Simulation summary

VTaMo$_2$Se$_8$ in Pmm2, orthorhombic was studied in HSE06+D3(BJ) (remark: another spin order may be lower), where its magnetic moment equals 1.60 μB/formula unit.
Within r²SCANh, TlLi$_5$O$_4$ in I$\bar{4}$2m, tetragonal is found to have a magnetic moment of 0.00 μB/formula unit.
Within HSE06, Sr2P2Se6 in P21/c is found to have a magnetic moment of 0.00 μB/formula unit.
Within r²SCAN+U, NiAl$_2$O$_4$ (nickel aluminum oxide) in Imma, orthorhombic is found to have a magnetic moment of 0.00 μB/formula unit.
Within PBE, Co$_4$ScSi in P$\bar{6}$m2, hexagonal (remark: another spin order may be lower) is found to have a magnetic moment of 4.17 μB/formula unit.
Within HSEsol, LuLaGe$_2$Cl$_{14}$ in P3, trigonal is found to have a magnetic moment of 0.00 μB/formula unit.
CoTiLa$_2$S$_6$ in Fm$\bar{3}$m, cubic was studied in PBE (remark: doubtful; another spin order may be lower), where its magnetic moment equals 0.83 μB/formula unit.
La$_3$Si$_2$ in P4/mbm, tetragonal was studied in r²SCAN+D4, where its magnetic moment equals 0.72 μB/formula unit.
Sc2Ni12P7 in P-6 was studied in PBE, where its magnetic moment equals 0.00 μB/formula unit.
PbCo$_4$Fe$_2$Si in R$\bar{3}$m, rhombohedral was studied in PBE (remark: another spin order may be lower), where its magnetic moment equals 9.46 μB/formula unit.
K$_3$MnO$_4$ (potassium hypomanganate) in I$\bar{4}$2m, tetragonal was studied in r²SCAN, where its magnetic moment equals 0.00 μB/formula unit.
PdRhNiTi in Pmmm, orthorhombic was studied in r²SCAN, where its magnetic moment equals 0.65 μB/formula unit.
Pb$_4$NaS$_5$ in Immm, orthorhombic was studied in r²SCAN+rVV10, where its magnetic moment equals 0.00 μB/formula unit.
Within r²SCAN+rVV10, Ga$_4$Cu$_3$Se$_8$ in C2, monoclinic is found to have a magnetic moment of 0.00 μB/formula unit.
Sn$_2$PbTe$_4$ in R$\bar{3}$m, rhombohedral was studied in r²SCAN+rVV10, where its magnetic moment equals 0.00 μB/formula unit.
Within HISS, Nb8Mn3Fe5 in Pm-3m (remark: another spin order may be lower) is found to have a magnetic moment of 8.88 μB/formula unit.
GeSCl$_2$ in Pna2$_1$, orthorhombic was studied in HSE06, where its magnetic moment equals 0.00 μB/formula unit.
CuAu-ordered GaInP$_2$ was studied in r²SCAN, where its magnetic moment equals 0.00 μB/formula unit.
VCaSb$_2$ in R3m, rhombohedral was studied in optB86b-vdW (remark: another spin order may be lower), where its magnetic moment equals 1.61 μB/formula unit.
Within WC, WNiPbSrO$_6$ in F$\bar{4}$3m, cubic (remark: another spin order may be lower) is found to have a magnetic moment of 2.0 μB/formula unit.
Within r²SCAN, Ru$_5$MnSi$_4$ in P4/mmm, tetragonal is found to have a magnetic moment of 0.00 μB/formula unit.
Within r²SCAN, OsFe$_2$Ta$_3$Sb$_3$ in I$\bar{4}$m2, tetragonal is found to have a magnetic moment of 0.00 μB/formula unit.
orthorhombic MnCoSi in Pnma was studied in PBEsol, where its magnetic moment equals 3.21 μB/formula unit.
Within r²SCAN, FeB$_2$ (iron diboride) in P2$_1$3, cubic is found to have a magnetic moment of 0.00 μB/formula unit.
Within r²SCAN+rVV10, TiCu$_3$CsS$_4$ in P2, monoclinic is found to have a magnetic moment of 0.00 μB/formula unit.
Sr$_4$SiTeSe in Cc, monoclinic was studied in r²SCAN+rVV10, where its magnetic moment equals 0.00 μB/formula unit.
Within r²SCAN, Ag$_3$K$_2$BH$_4$ in P3, trigonal is found to have a magnetic moment of 0.00 μB/formula unit.
Within PBE, Cu$_3$Co in P$\bar{6}$m2, hexagonal (remark: other calculations of this phase find no net moment) is found to have a magnetic moment of 1.58 μB/formula unit.
Within r²SCAN+U+rVV10, MoV$_2$NiO$_9$ in C2/m, monoclinic (remark: the magnetic order is undecided) is found to have a magnetic moment of 2.00 μB/formula unit.
Within r²SCAN+U, NpNi$_2$Ba$_3$O$_9$ in P$\bar{3}$m1, trigonal is found to have a magnetic moment of 3.0 μB/formula unit.
Within PBEsol+U, EuPt4Ag in F-43m (remark: not the ground state) is found to have a magnetic moment of 6.95 μB/formula unit.
Within r²SCAN, La21Mn8Si7C12 in Fm-3m is found to have a magnetic moment of 12.23 μB/formula unit.